MACE-MPA-0+D3(BJ) (machine-learned potential) run on CdScAlO4 (space group R3m) finished: volume of the conventional unit cell (hexagonal axes) = 259.5 Å³, number of formula units Z = 3
SevenNet-0 (machine-learned potential) run on WC-type niobium nitride finished: volume of the conventional unit cell (Z = 1) = 22.18 Å³
hybrid DFT (HSE06) run on MgCd3S2Te2 (space group #38) finished: volume of the conventional unit cell = 472.3 Å³, number of formula units Z = 2
DFT (r2SCAN) run on Zn4TeS3 (space group #160) finished: volume of the conventional unit cell (hexagonal axes) = 520.3 Å³, number of formula units Z = 3
DFT (r2SCAN) run on titanium niobium boride (Ti2Nb5B) (space group #63) finished: volume of the conventional unit cell = 514.6 Å³, number of atoms in the cell = 32
DFT (PBEsol) run on O3-NaTiO2 finished: volume of the conventional unit cell (hexagonal axes, 12 atoms) = 124.5 Å³
DFT (r2SCAN) run on intermetallic Hf2NbTc3 (space group #123) finished: volume of the conventional unit cell = 100.1 Å³, number of formula units Z = 1, volume per atom = 16.69 Å³
DFT (r2SCAN) run on Zn2Ga2S5 (space group P1) finished: volume of the conventional unit cell (Z = 3) = 558.6 Å³, volume per atom = 20.69 Å³
DFT (r2SCAN) run on calcium aluminum nitride (Ca3AlN3) (space group #176) finished: volume of the conventional unit cell = 223.9 Å³, number of formula units Z = 2
PET-OMat-S (machine-learned potential) run on intermetallic Mn3FeNi12 (space group #123) finished: volume of the conventional unit cell = 179.2 Å³, number of formula units Z = 1, volume per atom = 11.20 Å³
HSE06+D3 run on rocksalt sodium iodide finished: volume of the conventional unit cell (8 atoms) = 248.0 Å³, volume per atom = 31.00 Å³
MACE-MPA-0 (machine-learned potential) run on intermetallic MnNi2Al5 (space group #139) finished: volume of the conventional unit cell (16 atoms) = 212.9 Å³
DFT (PBEsol) run on TiFe6Ge4Si2 (space group #191) (remark: doubtful) finished: volume of the conventional unit cell = 160.7 Å³, number of formula units Z = 1
DFT (PBE) run on strontium tantalum oxide (Sr4Ta2O9) (space group #164) finished: volume of the conventional unit cell = 235.1 Å³, number of formula units Z = 1
DFT (r2SCAN) run on Fe2As (diiron arsenide) (space group #129) finished: volume of the conventional unit cell = 83.88 Å³, number of atoms in the cell = 6
DFT (r2SCAN) run on lithium technetium nitride (LiTcN2) (space group #160) finished: volume of the conventional unit cell (hexagonal axes) = 108.7 Å³, number of formula units Z = 3
MACE-MPA-0 (machine-learned potential) run on In5P2As2Sb (space group #8) finished: volume of the conventional unit cell (20 atoms) = 588.2 Å³, volume per atom = 29.41 Å³
DFT (r2SCAN) run on intermetallic Li2CuAl (space group #216) finished: volume of the conventional unit cell (Z = 4) = 217.4 Å³
DFT (PBE) run on Yb2SeS (space group #123) finished: volume of the conventional unit cell = 96.70 Å³, number of atoms in the cell = 4
SCAN run on PrPt (space group Pnma) finished: volume of the conventional unit cell (Z = 4) = 193.0 Å³
MACE-MPA-0+D3(BJ) (machine-learned potential) run on hafnium tin sulfide (Hf2Sn3S10) (space group #164) finished: volume of the conventional unit cell (15 atoms) = 327.8 Å³, volume per atom = 21.85 Å³
DFT (r2SCAN) run on intermetallic BaAgZn6 (space group #123) finished: volume of the conventional unit cell (8 atoms) = 164.1 Å³
DFT (r2SCAN) run on BaAl2GeO6 (space group #148) finished: volume of the conventional unit cell (hexagonal axes, Z = 3) = 394.0 Å³
DFT (PBEsol) run on tetragonal silver gallium sulfide finished: volume of the conventional unit cell = 334.8 Å³, number of formula units Z = 4, volume per atom = 20.92 Å³